DFT results

compound & space group & case & theory & heat of solution of Ca [eV] & heat of solution of Ca at saturation [eV] & change of volume by one atom of Ca [Å³] \\
\hline
TiHfC & C2/m, no. 12 & isolated Ca solute atom & r²SCAN & 2.09 & 2.09 & 8.2 \\